First-principles data

A neutral Cd vacancy in Cd2SeS (I-42d) (Cd-rich) was studied in r2SCAN+rVV10, where its change of net moment equals 0.0 μB.
Within r2SCAN+U, monoclinic TaFeO4 (C2/m, #12) is found to have an electron effective mass of 9.30 m_e.
Within r2SCAN+U shifted to the HSE06 gap, Mn3TiSb2(PO4)6 (P1) is found to have a calculated onset above band gap of 0.18 eV, an onset of direct absorption at 10 per μm of 2.31 eV, a direct absorption at 589 nm of 0.00 per μm and an efficiency of an ideal solar cell 0.5 μm thick by direct absorption of 12.8 %.
Within r2SCAN, rhombohedral AlZnAg2La4 (R-3m, #166) is found to have an interband ε2 (0.5 eV) of 77, an interband ε2 (0.75 eV) of 36, an interband ε2 (1 eV) of 28, an interband ε2 (1.25 eV) of 27, an interband ε2 (1.5 eV) of 24 and an interband ε2 (2 eV) of 17.
A phosphorus vacancy in cubic RhPSe (P213, #198) (optimal growth conditions for forming the defect) was studied in r2SCAN with HSE06 band edges (remark: further charges may be stable), where its formation energy with Fermi level in mid gap equals 2.33 eV.
Within r2SCAN, rhombohedral TlLaSe2 (R-3m, #166) is found to have a lattice constant a of 4.414 Å, a lattice constant c of 23.01 Å, a density of 6.431 g/cm³ and a mean distance to the nearest neighbour of 3.111 Å.
Within HSE06, SrCd(SO4)2 (P-3) is found to have a calculated band gap of 6.4 eV.
Within HSE06, the (100) surface plane of monoclinic SnAu9 (C2/m, #12) (film thickness 9.3 Å) (remark: doubtful) is found to have a work function of 4.9 eV.
tetragonal LiGe (I41/a, #88) was studied in r2SCAN, where its sunlight absorbed by an opaque piece equals 49 %, its daylight through a 10 nm film equals 20 %, its width of hyperbolic range equals 0.00 eV and its mean interband ε2 from 800 to 2500 nm equals 16.
orthorhombic In4Au2Ca (Cmmm, #65) was studied in r2SCAN, where its nearest neighbours (Au–Au) equals 2.67 Å, its nearest neighbours (Au–In) equals 2.82 Å and its nearest neighbours (Ca–Au) equals 3.36 Å.
Within r2SCAN+rVV10 shifted to the HSE06 gap, trigonal ZrHg3S2Cl6 (P-3m1, #164) is found to have a refractive index at long wavelengths of 2.08, an electronic permittivity of 4.31, a refractive index at 589 nm of 2.16, a birefringence at long wavelengths of 0.067, a birefringence at 589 nm of 0.075 and a Abbe number of 18.
rhombohedral VRb3O3S (R3c, #161) was studied in r2SCAN+rVV10, where its formation energy equals -2.2 eV/atom.
Within r2SCAN, tetragonal Al3WTi2Sc2 (I-4m2, #119) is found to have a volume of 17 Å³/atom.
Within DD-RSH-CAM, tetragonal Mg2CaH6 (P4/mmm, #123) (under biaxial strain of +0.8% in the (110) plane) is found to have a calculated band gap of 4.6 eV.
The (110) surface plane of tetragonal Rh5Ta4Sb5 (I-4, #82) (top layer half a layer of Sb, then Rh) was studied in r2SCAN, where its work function equals 4.5 eV.
Within r2SCAN+rVV10, non-crystalline P10Te30Se60 (remark: a learned potential made the glass; this method failed its lab check; its conductivities tend to be low) is found to have a Allen-Feldman thermal conductivity at 300 K of 0.132 W/(m K) and a thermal diffusivity at 300 K of 0.106 mm²/s.